r²SCAN+rVV10 run on tantalum rhodium selenide Ta2RhSe6 (space group C2/m) finished: colour parameter L* = 66, CIELAB a* = 2, CIELAB b* = -1, metric chroma C*ab = 2
r2SCAN run on Ba2Rh5Si4 (space group Fmmm) finished: volume-normalized absorption cross section of a small nanosphere in water (400–700 nm) = 22 μm²/μm³, volume-normalized absorption cross section of a small nanosphere in water (700–1350 nm) = 6.3 μm²/μm³
BEEF-vdW run on titanium silver germanide TiAgGe2 (space group P4/nmm) finished: calculated E_gap = 0.00 eV
r2SCAN run on cesium thallium antimonide Cs2TlSb (space group Imm2), (100) surface, 9.2 Å thick finished: surface ionization energy = 1.88 eV
r²SCAN + SOC run on BeAlSiO4(OH) (space group P21/c), electrons finished: thermopower S with 1e+18 carriers/cm³ at 600 K = -489 μV K⁻¹, thermopower S with 1e+19 carriers/cm³ at 600 K = -294 μV K⁻¹, thermopower S with 1e+20 carriers/cm³ at 600 K = -122 μV K⁻¹
r²SCAN+rVV10 run on sodium mercury arsenide Na3HgAs (space group P21/m) finished: E_above_hull = 72 meV atom⁻¹, cohesion energy = 1.83 eV per atom, crystallographic density Dx = 4.36 g/cc, formation energy E_f calculated with spin–orbit coupling (SOC) = -0.390 eV per atom
r2SCAN run on intermetallic MgRhCuIn (space group Pmmm) finished: volume per atom = 15.7 Å3/atom
r²SCAN+U run on ZnNi4O5 (space group Immm) finished: G = 100 GPa, Young's modulus of elasticity = 259 GPa, Poisson's ratio ν = 0.29, crystallographic density Dx = 6.82 g/cc, K = 209 GPa, universal elastic anisotropy index = 0.06
r²SCAN+U run on magnesium titanium oxide MgTi2O4 (space group P1) finished: volume per atom = 11.2 Å3/atom
HSE06 + SOC run on cadmium beryllium selenide Cd3BeSe4 (space group P-43m), hole carriers finished: (PF/τ)_max (300 K) = 11 ×10¹⁰ W/(m K² s), (PF/τ)_max (600 K) = 40 ×10¹⁰ W/(m K² s), (PF/τ)_max (900 K) = 65 ×10¹⁰ W/(m K² s)
r2SCAN run on intermetallic Mg5Zn2Sn (space group I4/mcm) finished: unscreened Drude plasma frequency ħω_p = 5.36 eV, lowest principal unscreened plasma frequency = 5.20 eV, lowest plasmon frequency = 12.08 eV, quasi-static Q_LSPR (−ε1/ε2) at 633 nm = 1.0, total solar absorptance of an opaque surface = 22 %, light transmittance τv of a 10 nm layer = 18 %
r2SCAN run on intermetallic LaCoGa2 (space group Cmcm) finished: shortest Co–Ga bond length = 2.50 Å, shortest La–Co bond length = 2.60 Å